Crystal & Space group & Case & Method & Defect's donor level by DD-RSH-CAM, below the conduction-band bottom [eV] & Defect's acceptor level by DD-RSH-CAM, above the valence-band top [eV] & Distance of the anion vacancy's deepest level from a band edge, by DD-RSH-CAM [eV] \\
\hline
AgZn2BSe4 & I-42m & Se vacancy & the study of a defect in DD-RSH-CAM (with r2SCAN's lattice and size correction) & 1.54 & 2.02 & 1.15 \\